DFT results

| formula | space group | system | method | remark | result |
|---|---|---|---|---|---|
| lithium hexafluoroarsenate | R-3, #148 | - | DFT (r2SCAN) | - | V/N 12 A^3/atom |
| interface of BaxCa1−xHfO3 (x = 0.5) with KTaO3, pseudomorphic on GdScO3(001) | - | - | a dielectric-dependent hybrid + spin-orbit coupling | - | valence band offset (Ba0.5Ca0.5HfO3 relative to KTaO3) -0.081 eV; computed energy gap of Ba0.5Ca0.5HfO3 5.859 eV; computed energy gap of KTaO3 3.798 eV |
| BiTeI | P3m1 | - | r2SCAN + spin-orbit coupling | The undoped crystal's own electrons and holes change the coefficient by 10 μV/K or more up to 10¹⁹ per cm³ at 600 K and up to 10¹⁹ at 900 K, and the second set's often at heavier doping and lower temperature too. Those values, of which some even have their sign reversed, hang on the gap, and on giving electrons and holes the same relaxation time. r2SCAN usually makes a gap too narrow. HSE06 gives these bands a gap of 0.44 eV | undoped thermopower at 300 K with ∇T along a -155 uV/K; undoped thermopower at 600 K with ∇T along a -112 uV/K; undoped thermopower at 900 K with ∇T along a -95 uV/K; intrinsic Scc(300 K) 183 uV/K; intrinsic Scc(600 K) 185 uV/K; intrinsic Scc(900 K) 217 uV/K |
| ZrTi2Ni2Pd2As4 | Pm, #6 | - | DFT (r2SCAN) | metallic, and in good metals electrons carry most of the heat | bulk-to-shear modulus ratio 2.23; longitudinal wave speed cL 5.44 km/s; transverse wave speed cT 2.88 km/s; average acoustic velocity 3.22 km/s; Debye temperature θD 380 K; minimum lattice thermal conductivity 0.98 W/(m K) |
| HfCr2 | Fd-3m | - | SG4 | without LO-TO splitting | highest Γ-point phonon frequency 363 cm^-1 |
| Ag3Al | Pmmn, #59 | - | DFT (r2SCAN) | - | net magnetic moment μ 0.0 μB/atom |
| 2H-tungsten diselenide | P63/mmc, #194 | +0.75% biaxial strain in the (0001) plane | PET-OMat-S+D3(BJ) (machine-learned potential) | - | softest optical mode frequency at q = 0 (negative if unstable) 22.22 cm^-1 |
| YbAu2In | Fm-3m, #225 | - | DFT (r2SCAN) | - | real part of the relative permittivity at 633 nm -21; dielectric loss factor ε″ at 633 nm wavelength 10 |
| Li2AgPtF8 | Cmmm, #65 | - | hybrid DFT (HSE06) | - | computed bandgap energy 2.9 eV |
| RuRhGa2 | P4/mmm, #123 | Ag atom occupying a Rh lattice site, 1 in 8 | DFT (PBEsol) | - | N(E) within ~0.4 eV of EF 0.352 states/eV per atom |
| Ca2Pd2Hg | Immm, #71 | - | DFT (r2SCAN) | - | density of electronic states at εF 0.41 per eV per atom |
| Ba2Pd3Ga | Cmcm | - | DFT (r2SCAN) | - | average interband dielectric loss factor ε″ over the 800–2500 nm band 20 |